Computed values

[r2SCAN meta-GGA] Cu₂MgCr₄S₈ [R3̄m, No. 166]: average Bader volume per Cu atom = 14.0 Å^3, average Bader volume per Mg atom = 5.3 Å^3, average Bader volume per Cr atom = 9.7 Å^3, average Bader volume per S atom = 22.5 Å^3
[r2SCAN meta-GGA] NiAuSn [Pnma]: average Bader volume per Ni atom = 12.0 Å^3, average Bader volume per Au atom = 22.5 Å^3, average Bader volume per Sn atom = 18.2 Å^3
[r2SCAN meta-GGA] ScMo₁₃P₉ [P6̄m2, No. 187]: average Bader volume per Sc atom = 10.7 Å^3, average Bader volume per Mo atom = 14.1 Å^3, average Bader volume per P atom = 15.4 Å^3
[r2SCAN+rVV10] Cs₂Ag₂PuTe₄ [C2/m, No. 12]: average Bader volume per Cs atom = 38.7 Å^3, average Bader volume per Ag atom = 22.3 Å^3, average Bader volume per Pu atom = 22.2 Å^3, average Bader volume per Te atom = 42.7 Å^3
[r2SCAN meta-GGA] Sr₃Au₉Sn₂ [Immm, No. 71]: average Bader volume per Sr atom = 18.5 Å^3, average Bader volume per Au atom = 24.8 Å^3, average Bader volume per Sn atom = 21.9 Å^3
[r2SCAN meta-GGA] Ca2PtH4 [Pmmn]: average Bader volume per Ca atom = 14.1 Å^3, average Bader volume per Pt atom = 31.5 Å^3, average Bader volume per H atom = 8.7 Å^3
[r2SCAN+rVV10] UZr₂Se₆ [P3̄1m, No. 162]: average Bader volume per U atom = 20.3 Å^3, average Bader volume per Zr atom = 13.5 Å^3, average Bader volume per Se atom = 33.1 Å^3
[r2SCAN+U] Ac4Ni3FeO12 [P-1]: average Bader volume per Ni atom = 7.3 Å^3, average Bader volume per Fe atom = 6.7 Å^3, average Bader volume per Ac atom = 19.5 Å^3, average Bader volume per O atom = 11.3 Å^3
[r2SCAN meta-GGA] V₃SnN [Cmcm, No. 63]: average Bader volume per V atom = 11.2 Å^3, average Bader volume per Sn atom = 25.0 Å^3, average Bader volume per N atom = 10.3 Å^3
[r2SCAN meta-GGA] La4NS3 [I4/mmm]: average Bader volume per La atom = 22.4 Å^3, average Bader volume per N atom = 19.9 Å^3, average Bader volume per S atom = 27.5 Å^3
[r2SCAN meta-GGA] Gd₄B₃C₄ [P2/m, No. 10]: average Bader volume per Gd atom = 16.1 Å^3, average Bader volume per B atom = 8.3 Å^3, average Bader volume per C atom = 17.3 Å^3
[r2SCAN meta-GGA] RbInH₂ [Cmcm, No. 63]: average Bader volume per Rb atom = 31.2 Å^3, average Bader volume per In atom = 32.7 Å^3, average Bader volume per H atom = 14.9 Å^3